First-principles data

Within r2SCAN meta-GGA, a Hf4CuSi4 contact on β-Ga2O3(-201) is found to have a specific interface energy γ_i of -1.98 J/m^2. trirutile Ta2ZnO6 was studied in HSE06 hybrid DFT, where its computed VBM–CBM gap equals 4.42 eV. Measurements on Ta2ZnO6 (Pbcn) find a band gap of 4.36 eV. Within r2SCAN+rVV10, triclinic Ga3FeFr4S8 [P1, triclinic] is found to have a net magnetic moment μ of 0.00 μ_B/atom. amorphous zinc tin gallium oxide (Zn0.76Sn0.18Ga0.06O1.21) was studied in r2SCAN+rVV10 (remark: a learned potential made the glass; this method failed its lab check; its conductivities tend to be low), where its Allen–Feldman thermal conductivity κ_AF at T = 100 K equals 0.465 W/mK, its Allen–Feldman thermal conductivity κ_AF at T = 150 K equals 0.595 W/mK, its Allen–Feldman thermal conductivity κ_AF at T = 200 K equals 0.682 W/mK, its Allen–Feldman thermal conductivity κ_AF at T = 250 K equals 0.742 W/mK, its Allen–Feldman thermal conductivity κ_AF at T = 400 K equals 0.831 W/mK and its Allen–Feldman thermal conductivity κ_AF at T = 500 K equals 0.858 W/mK. rhombohedral WNb2Hf2C5 [R3m, rhombohedral] (at 1.5 GPa) was studied in r2SCAN meta-GGA, where its unit-cell parameter a equals 3.187 Å, its c lattice constant equals 78.00 Å, its mass per unit volume equals 11.43 g cm⁻³, its mean NN distance equals 2.239 Å, its distance from niobium to the closest atom in its first coordination shell equals 2.224 Å and its first-shell Nb bond distance (max.) equals 2.267 Å. orthorhombic AuCuPt2Mn4 [C222, orthorhombic] was studied in r2SCAN meta-GGA, where its mean density of states in a window of roughly ±0.2 eV centred on E_F equals 0.358 states/eV per atom and its maximum spin magnetic moment on a single atom equals 4.098 Bohr magnetons. Within GGA-PBEsol, tetragonal Ti10Co2N5I3 [P-4m2, tetragonal] is found to have a cell volume per atom of 16.6 Å³ per atom. rhombohedral GaRh2MgSc4 [R-3m, rhombohedral] was studied in r2SCAN meta-GGA, where its density of states at the Fermi level equals 0.54 per eV per atom. Within r2SCAN shifted to the HSE06 gap, monoclinic AmAlRa2O5 [P21, monoclinic] is found to have a computed onset energy in excess of the band gap E_g of 0.00 eV, an absorption threshold for vertical transitions at α = 10 μm⁻¹ of 2.60 eV, an absorption coefficient at 589 nm from direct transitions of 0.00 per μm and a photovoltaic efficiency limit of a 0.5 μm film from direct optical transitions of 8.1 %. ML MoTe2 on a Zr(0001) electrode was studied in r2SCAN+rVV10, where its ideal work of separation (unrelaxed) equals 1.557 J/m^2, its monolayer–substrate separation equals 2.668 Å, its contact work function equals 4.322 eV and its change in E_vac after adding the 2D layer equals -0.081 eV. Within HSE06 with spin–orbit coupling, conduction electrons in tetragonal LiYB4H16 [P-42m, tetragonal] is found to have a S (300 K, doping 1e+18 cm⁻³) of -669 μV/K, a S (300 K, doping 1e+19 cm⁻³) of -471 μV/K, a S (300 K, doping 1e+20 cm⁻³) of -275 μV/K and a S (300 K, doping 1e+21 cm⁻³) of -94 μV/K. tetragonal AlSb [P42/mnm, tetragonal] was studied in GW (G₀W₀@LDA), where its computed E_g^dir equals 1.392 eV. Experimentally, AlSb (zincblende, F-43m) has a smallest direct gap of 2.22 eV. Within MACE-MPA-0 (machine-learned potential), monoclinic InAgCoSe3 [Cm, monoclinic] (remark: not the ground state) is found to have a lowest optical-branch frequency at the BZ center (negative for an imaginary mode) of 34.65 1/cm. tetragonal AlPtIrMn [I-4m2, tetragonal] was studied in r2SCAN meta-GGA, where its net magnetic moment μ equals 0.00 μ_B/atom. Within r2SCAN meta-GGA, Zr3Ru4Zn [P4/mmm] is found to have a density of states at the Fermi level of 0.39 per eV per atom. cubic GaZnCu [F-43m, cubic] was studied in r2SCAN meta-GGA, where its occupation n_4p per Ga atom equals 2.8 and its occupied Ga 4p band center relative to the Fermi level equals -3.12 eV.